DFT results

K2AgF4 (P21/c) was studied in DFT-r2SCAN (remark: the magnetic order is undecided), where its maximum local magnetic moment equals 0.56 Bohr magnetons, its magnetization equals 0.10 T and its energy gain of the FM state over the most stable alternative spin configuration equals 0.0 meV per magnetic atom.